monoclinic FeCo₂Pt₈ [C2/m] by r2SCAN → volume 14.4 Å³/atom
tetragonal Y₂MgIr [P4/mmm] by r2SCAN → resistivity times mean free path along worst axis 19.5 ×10⁻¹⁶ Ω m²
trigonal NdCrTeO₆ [P3̄1c] by r2SCAN+U → mean spins with what they induce (Cr) 3 μB
tetragonal ZrTiGe [P4/nmm] by LDA → density of states within about 0.4 eV of the Fermi level 0.808 states/eV per atom
IrCuO4 [Cmmm] by r2SCAN → volume 10.2 Å³/atom
tetragonal BeCdSi₂P₄ [I4̄], p-type carriers by HSE06 + spin-orbit coupling → highest power factor over relaxation time (300 K) 20 ×10¹⁰ W/(m K² s), highest power factor over relaxation time (600 K) 61 ×10¹⁰ W/(m K² s), highest power factor over relaxation time (900 K) 97 ×10¹⁰ W/(m K² s)
orthorhombic Ca₂Pt₂Ge [Fdd2] by r2SCAN → resistivity times mean free path along worst axis 57.6 ×10⁻¹⁶ Ω m²
tetragonal CsBa₂Cr₂F₁₁ [I4/mmm] by r2SCAN+U → mean Bader basin volume (Cs) 36.6 Å³, mean Bader basin volume (Ba) 22.9 Å³, mean Bader basin volume (Cr) 7.4 Å³, mean Bader basin volume (F) 14.9 Å³
Hf2Ru5B2Sb [P4/mbm], 99Ru Mössbauer spectrum by r2SCAN → mean isomer shift against Ru metal -0.32 mm/s
tetragonal ZrTaNb₂N₄ [P4mm] by PET-OMat-S (machine-learned potential) → formation energy -1.17 eV/atom
cubic Mg₃N₂ [Ia3̄], Cr on the Mg site, 1/24 substitution by r2SCAN → net spin moment of the cell 4 μB, largest spin moment on one atom 2.945 μB
SrScCmO4 [Cmc21] by HSE06 → calculated least direct gap 4.96 eV, calculated band gap with spin-orbit coupling 4.61 eV
monoclinic Tl₅U₂Br₁₂ [C2/m] by r2SCAN+U → spin polarisation of current 100 %
monoclinic BaSrAuO₂I [C2/m] by r2SCAN+D4 → mean electronic relative permittivity 3.865, long-wavelength refractive index (mean over directions) 1.966
rhombohedral Ba₂Au₆ZnAl [R3̄m] by r2SCAN → calculated band gap 0.00 eV
tetragonal SrCu₂GeSi [I4mm], with the lattice vectors of SrAg₂GeSi by r2SCAN → phonon-limited resistivity at 300 K 21.4 μΩ cm
monoclinic BiInS₂ [C2/m] by r2SCAN+rVV10 → absorption of a small sphere in water (400 to 700 nm) 7.8 μm²/μm³, absorption of a small sphere in water (700 to 1350 nm) 1.6 μm²/μm³
triclinic Ba₁₂HgPt₅O₁₈ [P1̄] by HSE06 → volume 17.8 Å³/atom
Ag2NiCr3Se8 [R-3m] by r2SCAN → states at the Fermi level 0.32 per eV per atom
ZrV2Mo3 [P2/m] by HISS → calculated band gap 0.00 eV
hexagonal CdS [P6₃mc] by r2SCAN + spin-orbit coupling → undoped conductivity over relaxation time (a, 900 K) 0.00031 ×10¹⁸ per Ω m s, undoped conductivity over relaxation time (c, 900 K) 0.00031 ×10¹⁸ per Ω m s
rhombohedral Ba₃CaIrO₆ [R3̄c] by r2SCAN → volume 16.2 Å³/atom
cubic Ta₆RuGa [Pm3̄] by r2SCAN → elastic constant (C11) 417 GPa, elastic constant (C12) 120 GPa, elastic constant (C44) 79.3 GPa
beta-CsBiS₂, T/K = 300 by r2SCAN+rVV10 → lattice thermal conductivity within one 100 nm grain (a) 0.29 W/(m K), lattice thermal conductivity within one 100 nm grain (b) 0.45 W/(m K), lattice thermal conductivity within one 100 nm grain (c) 0.45 W/(m K)
amorphous 78.8SnO₂·21.2In₂O₃ by r2SCAN+rVV10 (remark: a learned potential made the glass) → density 6.69 g/cm³
amorphous Si3N4, interstitial Cl, mean over sites by HSE06 (remark: this method missed its lab check in oxides; a learned potential made the glass; only 2 of 6 sites gave a value) → vertical level above valence band (charge +1 to 0) 3.57 eV, vertical level below conduction band (charge +1 to 0) 0.56 eV
rhombohedral MoSiC₂ [R3m], neutral Si-site vacancy, supercell size: 28 atoms by r2SCAN → mean outward shift of the defect site's first shell of neighbours 0.299 Å, largest shift of a host atom 0.324 Å
rhombohedral CaLaPTe [R3m] by HSE06+D3 → calculated least direct gap 1.94 eV, density 4.94 g/cm³, energy above competing phases 60 meV/atom
orthorhombic ordered Mg₀.₅Hg₀.₅Se [Pmn2₁], neutral Mg-site vacancy, 32-atom cell, μi = μi(pure element) by r2SCAN → formation energy 5.11 eV
NaFeCl3 [P21/m] by r2SCAN+U+rVV10 → net magnetic moment 0.00 μB/atom
Ba2SnTe3 [C2/c], (001) surface, 9.0 Å film by WC → surface electron affinity 1.89 eV
trigonal AgCuMgF₆ [P3̄1c] by r2SCAN → highest phonon frequency 512 cm-1, highest longitudinal phonon frequency at gamma 512 cm-1, mean phonon frequency 266 cm-1, Debye temperature of the mean phonon frequency 511 K, widest phonon gap 19 cm-1, zero point energy 49.5 meV/atom